DFT results

The Zr_Si defect in SiO2 glass (averaged over sites) was studied in HSE06 (remark: this method missed its lab check; a learned potential made the glass; HSE06 spreads holes too much in silica), where its vertical level above valence band (charge +1 to 0) equals 1.90 eV, its vertical level below conduction band (charge +1 to 0) equals 5.59 eV, its vertical level above valence band (charge -1 to 0) equals 5.32 eV and its vertical level below conduction band (charge -1 to 0) equals 2.18 eV.
The W_Hf defect in HfO2 glass (averaged over sites) was studied in HSE06 (remark: this method missed its lab check; a learned potential made the glass), where its vertical level above valence band (charge 0 to +1) equals 2.51 eV, its vertical level below conduction band (charge 0 to +1) equals 3.11 eV, its vertical level above valence band (charge -1 to 0) equals 3.13 eV and its vertical level below conduction band (charge -1 to 0) equals 2.49 eV.